Computed values

Within DFT (LDA), AgBS2 (I-42d) is found to have a conventional cell volume of 244.3 Å³ and a number of atoms in the cell of 16.

tetragonal BiOCl (P4/nmm) was studied in r2SCAN+rVV10, where its conventional cell volume equals 111.4 Å³, its number of atoms in the cell equals 6 and its volume per atom equals 18.57 Å³.

Within DFT (PBEsol), CdSnTe2 (R-3m) is found to have a conventional cell volume (hexagonal axes) of 347.1 Å³ and a number of atoms in the cell of 12.

Al2PtSr (R-3m) was studied in DFT (r2SCAN), where its conventional cell volume (hexagonal axes, Z = 3) equals 276.4 Å³.

Within DFT (r2SCAN), TiO2 (Pnma) is found to have a conventional cell volume of 199.3 Å³, a number of atoms in the cell of 12 and a volume per atom of 16.61 Å³.

Within DFT (r2SCAN), O7S3Si2Yb4 (I4_1/amd) is found to have a conventional cell volume (128 atoms) of 1832 Å³.

Rb2NiBr5 (P4/mmm) was studied in r2SCAN+rVV10, where its conventional cell volume (Z = 1) equals 261.2 Å³.

Within DFT (r2SCAN), AuK5O2Te (P4/mmm) is found to have a conventional cell volume (9 atoms) of 267.3 Å³.

AgAsBa (P6_3/mmc) was studied in DFT (PBEsol), where its conventional cell volume (Z = 2) equals 160.2 Å³.

BrCl2CsSn (Cm) was studied in hybrid DFT (HSE06), where its conventional cell volume (10 atoms) equals 394.1 Å³.

YPd2In (Fm-3m) was studied in DFT (r2SCAN), where its conventional cell volume equals 308.2 Å³, its number of formula units Z equals 4 and its volume per atom equals 19.26 Å³.

Cd3Pb2S6Sn (P3m1) was studied in TM, where its conventional cell volume equals 270.7 Å³, its number of formula units Z equals 1 and its volume per atom equals 22.56 Å³.

ordered Li2Mg0.5Cd0.5CoN2 (Pm) was studied in DFT (LDA) (remark: not the ground state), where its conventional cell volume (12 atoms) equals 114.2 Å³.

AsNiTa (Pnma) was studied in DFT (LDA), where its conventional cell volume equals 162.0 Å³ and its number of atoms in the cell equals 12.

Within hybrid DFT (HSE06), InScSe2 (R-3m) is found to have a conventional cell volume (hexagonal axes, 12 atoms) of 307.6 Å³.

Within r2SCAN+rVV10, Ge3IrTh (Cmmm) is found to have a conventional cell volume (Z = 4) of 399.6 Å³.

Within HISS, Ag3CaGa2 (Cmmm) is found to have a conventional cell volume of 238.3 Å³ and a number of atoms in the cell of 12.

Cu2CdI3Br (Cm) was studied in r2SCAN+rVV10, where its conventional cell volume equals 432.7 Å³ and its number of atoms in the cell equals 14.

LiSeTeY (R3m) was studied in r2SCAN+D3(BJ), where its conventional cell volume (hexagonal axes, Z = 3) equals 303.9 Å³.

Within DFT (r2SCAN), CaAu2O4 (I41/a) is found to have a conventional cell volume of 365.7 Å³ and a number of atoms in the cell of 28.

Within HSEsol, Cs2LuScSe4 (R-3m) is found to have a conventional cell volume (hexagonal axes, Z = 3) of 701.3 Å³.

C5HfSi2W2 (P3m1) was studied in SCAN+rVV10, where its conventional cell volume (Z = 1) equals 123.0 Å³.

Within r2SCAN+rVV10, FHO2Si (P2_12_12_1) is found to have a conventional cell volume of 235.8 Å³ and a number of formula units Z of 4.

N2SbU2 (I4/mmm) was studied in rVV10, where its conventional cell volume (10 atoms) equals 190.8 Å³ and its volume per atom equals 19.08 Å³.